First-principles data

Formula  Space group  Theory  Estimated Stokes shift of Ce³⁺ [eV]  Estimated width of each of Ce³⁺'s two emission bands at 300 K [meV]
Sr<sub>3</sub>Sc<sub>4</sub>O<sub>9</sub>  R3  an estimate of Ce³⁺'s light (r2SCAN+U ΔSCF and a learned potential's force constants)  0.62  330
LaYO<sub>3</sub>  Ibca  an estimate of Ce³⁺'s light (r2SCAN+U ΔSCF and a learned potential's force constants)  0.52  311
Ba<sub>2</sub>Sr<sub>2</sub>Ca<sub>2</sub>H<sub>7</sub>Cl<sub>4</sub>F  Pmm2  an estimate of Ce³⁺'s light (r2SCAN+U ΔSCF and a learned potential's force constants)  0.45  362